Computed values

Compound & Space group & Method & Remark & Result \\
\hline
AuBiSe$_2$ & P2/m, monoclinic & r2SCAN+rVV10 & - & conventional cell volume 417.0 Å³; number of formula units Z 4; volume per atom 26.06 Å³ \\
Al2NBr & P-6m2 & LDA & - & unit cell volume (Z = 2) 147.0 Å³ \\
barium calcium cadmium oxide BaCaCd$_2$O$_4$ & P4/mmm, no. 123 & MACE-MPA-0 (machine-learned potential) & - & cell volume 132.4 Å³; number of formula units Z 1 \\
ZnPd$_2$Ti & I4/mmm, tetragonal & PBEsol & doubtful: it relaxed to a cell whose proportions differ from the given one's by over 8% & cell volume V 114.0 Å³; number of atoms in the cell 8 \\
orthorhombic nickel monosilicide & Pnma, orthorhombic & r2SCAN & - & unit cell volume (8 atoms) 95.17 Å³ \\
Co$_2$IrSi$_6$ & P-3m1, trigonal & MACE-MPA-0 (machine-learned potential) & - & volume of the conventional unit cell 124.6 Å³; number of atoms in the cell 9 \\
alpha-disodium disulfide & - & PBE & - & volume of the unit cell (12 atoms) 274.3 Å³; volume per atom 22.86 Å³ \\
Ge$_6$SnC & Cm, monoclinic & SevenNet-l3i5 (machine-learned potential) & - & unit cell volume 1042 Å³; number of atoms in the cell 48 \\
Al$_2$Sc & P6$_3$/mmc, hexagonal & PBEsol & - & volume of the unit cell (12 atoms) 213.1 Å³ \\
TlLiTe & Pnma, orthorhombic & r2SCAN+rVV10 & - & cell volume 324.6 Å³; number of atoms in the cell 12 \\
Hg$_2$Li$_6$S$_5$ & C2/m, monoclinic & r2SCAN & - & cell volume V 554.8 Å³; number of formula units Z 2; volume per atom 21.34 Å³ \\
NbTi$_2$N$_3$ & Immm, orthorhombic & rev-vdW-DF2 & - & unit-cell volume (12 atoms) 118.9 Å³ \\
Ti3B2 & P4/mbm & r2SCAN & - & unit cell volume (10 atoms) 118.3 Å³ \\
cubic germanium(II) telluride & Fm-3m, cubic & optB86b-vdW & - & unit cell volume (8 atoms) 212.8 Å³ \\
Bi$_2$MgO$_6$ & Pmn2$_1$, orthorhombic & MACE-MPA-0 (machine-learned potential) & - & unit cell volume (Z = 2) 252.5 Å³ \\
elpasolite YKCs$_2$F$_6$ & - & r2SCAN0 & - & unit cell volume (40 atoms) 831.6 Å³ \\
ZrRb$_2$Br$_3$Cl$_3$ & Fmm2, orthorhombic & r2SCAN & - & unit cell volume 1159 Å³; number of atoms in the cell 36; volume per atom 32.19 Å³ \\
cubic gallium(III) antimonide & - & PBE+D3 & - & volume of the unit cell 236.9 Å³; number of formula units Z 4 \\
Ga$_2$NiRhCa & I-4m2, tetragonal & HSEsol & - & unit cell volume 169.7 Å³; number of atoms in the cell 10; volume per atom 16.97 Å³ \\
ZnCdS$_2$ & Cm, monoclinic & Stillinger-Weber (force field) & - & cell volume 355.1 Å³; number of formula units Z 4 \\
UReB4 & P-6m2 & r2SCAN & - & unit cell volume (6 atoms) 62.34 Å³; volume per atom 10.39 Å³ \\
SnCl$_3$ & R-3, rhombohedral & r2SCAN+D3(BJ) & - & unit cell volume (hexagonal axes, Z = 6) 822.6 Å³ \\
Al$_5$Cu$_6$W & Cmmm, orthorhombic & PBEsol & - & unit cell volume (24 atoms) 314.6 Å³ \\
IrTa$_3$B$_6$ & Amm2, orthorhombic & PBE & - & conventional cell volume (Z = 2) 197.8 Å³ \\